{"formula": "BiCs5Mo4O16", "sg": "No. 15", "case": "lead replacing bismuth, growth conditions giving the lowest defect formation energy", "xc": "r2SCAN with HSE06 band edges", "remark": "further charges may be stable", "formation energy with Fermi level at valence band top (charge -1) [eV]": 2.48}
{"formula": "rhombohedral LaGaO3", "sg": "R-3c", "case": "N on O's site, in the growth that favours it most", "xc": "r2SCAN with HSE06 band edges", "formation energy with Fermi level at valence band top (charge +3) [eV]": -1.41, "formation energy with Fermi level at valence band top (charge 0) [eV]": 2.76, "formation energy with Fermi level at valence band top (charge -1) [eV]": 4.71}
{"formula": "BaRh2Si9", "sg": "No. 15", "case": "boron replacing silicon, Wyck. 4e, frac. coords 0 0.75 0.25, defect's lowest-energy growth limit", "xc": "r2SCAN with HSE06 band edges", "formation energy with Fermi level at valence band top (charge 0) [eV]": 1.03, "formation energy with Fermi level at valence band top (charge -1) [eV]": 1.03}
{"formula": "CdCu4S8Sn2Zn", "sg": "No. 111", "case": "indium replacing cadmium, growth conditions giving the lowest defect formation energy", "xc": "r2SCAN with HSE06 band edges", "formation energy with Fermi level at valence band top (charge +1) [eV]": -0.45, "formation energy with Fermi level at valence band top (charge 0) [eV]": 0.68, "formation energy with Fermi level at valence band top (charge -1) [eV]": 2.39}
{"formula": "MgPt3O6", "sg": "Cmmm", "case": "Cl on O's site, site 4j at 0 0.15 0.5, in equilibrium with the phases into which the crystal would decompose", "xc": "r2SCAN with HSE06 band edges", "remark": "further charges may be stable", "formation energy with Fermi level at valence band top (charge +1) [eV]": 2.51, "formation energy with Fermi level at valence band top (charge 0) [eV]": 3.71}
{"formula": "double perovskite MgO6Sr2U", "case": "strontium-site vacancy, growth conditions giving the lowest defect formation energy", "xc": "r2SCAN with HSE06 band edges", "formation energy with Fermi level at valence band top (charge +3) [eV]": 2.11, "formation energy with Fermi level at valence band top (charge +1) [eV]": 2.96, "formation energy with Fermi level at valence band top (charge 0) [eV]": 4.05, "formation energy with Fermi level at valence band top (charge -1) [eV]": 5.11, "formation energy with Fermi level at valence band top (charge -2) [eV]": 6.18}
{"formula": "F6Rb2Th", "sg": "No. 189", "case": "fluorine-site vacancy, 3g (0.67, 0, 0.5), in the defect's most favourable growth limit", "xc": "r2SCAN with HSE06 band edges", "remark": "further charges may be stable", "formation energy with Fermi level at valence band top (charge +1) [eV]": -6.26, "formation energy with Fermi level at valence band top (charge 0) [eV]": 0.88, "formation energy with Fermi level at valence band top (charge -1) [eV]": 9.34}
{"formula": "H-type La2O7Si2", "sg": "No. 2", "case": "arsenic replacing silicon, Wyckoff 2i, x = 0.16, y = 0.81, z = 0.09, growth conditions giving the defect its lowest formation energy", "xc": "r2SCAN with HSE06 band edges", "formation energy with Fermi level at valence band top (charge +1) [eV]": -2.54, "formation energy with Fermi level at valence band top (charge 0) [eV]": 1.90, "formation energy with Fermi level at valence band top (charge -1) [eV]": 4.88, "formation energy with Fermi level at valence band top (charge -2) [eV]": 10.59, "formation energy with Fermi level at valence band top (charge -3) [eV]": 15.21}